K2WO2F4 [C2/m]
functional: PET-MAD-S 1.6 (machine-learned potential)
cell volume V (Z = 2): 271.2 Å³

rocksalt ZrN
functional: LDA
cell volume V: 92.68 Å³
number of formula units Z: 4

Pd-Au compound PdAu3 [Fm-3m]
functional: GGA-PBE
cell volume V: 277.4 Å³
number of atoms in the cell: 16
volume per atom: 17.34 Å³

GeSb(PO4)3 [R-3]
functional: r²SCAN
cell volume V (hexagonal axes, 102 atoms): 1264 Å³

magnesium ruthenium phosphide (MgRuP2) [R3m]
functional: LDA
cell volume V (hexagonal axes, Z = 3): 240.2 Å³
volume per atom: 20.02 Å³

magnesium tantalum aluminum boride (Mg2TaAlB8) [P6/mmm]
functional: r²SCAN+SOC
cell volume V (12 atoms): 109.6 Å³

tin oxide (SnO2) [P6222]
functional: GGA-PBE
cell volume V: 209.5 Å³
number of formula units Z: 3
volume per atom: 23.28 Å³

TaSbO5 [I4mm]
functional: PET-MAD-S 1.6 (machine-learned potential)
cell volume V (14 atoms): 256.2 Å³
volume per atom: 18.30 Å³

yttrium carbide (Y2C) [P-3m1]
functional: r²SCAN
cell volume V (Z = 1): 70.41 Å³

molybdenum vanadium telluride (MoVTe4) [P-6m2]
functional: rev-vdW-DF2
cell volume V (6 atoms): 151.1 Å³

B4N3P [Cm]
functional: PET-OMat-S (machine-learned potential)
cell volume V: 116.8 Å³
number of atoms in the cell: 16

strontium ruthenium oxide (SrRu2O6) [P-31m]
functional: LDA
cell volume V: 116.3 Å³
number of formula units Z: 1

scandium cobalt vanadium oxide (Sc2CoVO6) [R3]
functional: GGA-PBEsol
remark: doubtful
cell volume V (hexagonal axes): 312.0 Å³
number of formula units Z: 3
volume per atom: 10.40 Å³

Nb-Sn compound Nb3Sn [Pm-3m]
functional: MS2
cell volume V (Z = 1): 74.49 Å³

magnesium cadmium fluoride (Mg3CdF8) [Cmmm]
functional: GGA-PBEsol
cell volume V: 287.3 Å³
number of formula units Z: 2

silver copper palladium oxide (AgCu3Pd4O12) [Im-3]
functional: r²SCAN
cell volume V: 412.4 Å³
number of atoms in the cell: 40
volume per atom: 10.31 Å³

MoPt5 [P2/m]
functional: GGA-PBEsol
cell volume V (6 atoms): 90.03 Å³

sodium barium chromium oxide (NaBa4CrO6) [Cmcm]
functional: PBE+U
cell volume V: 908.6 Å³
number of atoms in the cell: 48

BeZn3TeS3 [R3m]
functional: r²SCAN+D4
cell volume V (hexagonal axes): 480.0 Å³
number of formula units Z: 3

C8H8Fe2N8O4S2 [P-1]
functional: PET-OMat-S+D3(BJ) (machine-learned potential)
cell volume V: 411.5 Å³
number of formula units Z: 1

Cd7SSe6 [Imm2]
functional: GGA-PBEsol
cell volume V: 776.3 Å³
number of atoms in the cell: 28

barium calcium lead sulfide (Ba2CaPb3S6) [C2/m]
functional: GGA-PBEsol
cell volume V: 654.0 Å³
number of formula units Z: 2

Hg2ZnSe2Cl2 [I212121]
functional: GGA-PBE
cell volume V (28 atoms): 814.0 Å³

Be12C3N4 [R3]
functional: GGA-PBE
cell volume V (hexagonal axes, 57 atoms): 392.2 Å³

yttrium ruthenium silicide (YRu4Si2) [P42/mnm]
functional: r²SCAN
cell volume V: 214.5 Å³
number of formula units Z: 2

BeCd3STe3 [P3m1]
functional: r²SCAN
cell volume V (8 atoms): 239.7 Å³
volume per atom: 29.96 Å³

titanium tin carbide (Ti5Sn2C3) [R-3m]
functional: r²SCAN
cell volume V (hexagonal axes): 417.0 Å³
number of atoms in the cell: 30

PdTa2S4Te2 [C2/m]
functional: rev-vdW-DF2
cell volume V: 390.0 Å³
number of formula units Z: 2
volume per atom: 21.67 Å³

Li5CuO4 [C2/m]
functional: r²SCAN-L
cell volume V: 187.6 Å³
number of formula units Z: 2

BaSrPdO2Se [I4/mmm]
functional: HSE06
cell volume V: 480.1 Å³
number of formula units Z: 4

Mo2Ni3Au3 [Pmmn]
functional: GGA-PBEsol
cell volume V: 224.1 Å³
number of atoms in the cell: 16

Cu12OTe8 [F-43m]
functional: r²SCAN
cell volume V (Z = 4): 1830 Å³
volume per atom: 21.78 Å³